Crystal; Space group; Functional; Magnetization due to electron spin [T]
Ru₄V₃Si; No. 166; r2SCAN + spin-orbit coupling; 0.19
GaFeMn; No. 62; r2SCAN + spin-orbit coupling; 1.69
Ti5NbCo4; P4/mmm; r2SCAN + spin-orbit coupling; 0.29
Rh₃Ba₂; No. 164; r2SCAN + spin-orbit coupling; 0.11
WFe5; P4/mmm; r2SCAN + spin-orbit coupling; 1.85
SnMnMgF₆; No. 149; r2SCAN + spin-orbit coupling; 0.45
IrNi₂; No. 8; r2SCAN + spin-orbit coupling; 0.73
PdRh₃Co₂; No. 63; r2SCAN + spin-orbit coupling; 1.03
Mg3HfFe8; R3m; r2SCAN + spin-orbit coupling; 1.23
VTe₂; No. 12; r2SCAN + spin-orbit coupling; 0.20
Ni₉MnSc₂; No. 123; r2SCAN + spin-orbit coupling; 0.54
antiperovskite SnFe₃N; -; r2SCAN + spin-orbit coupling; 1.26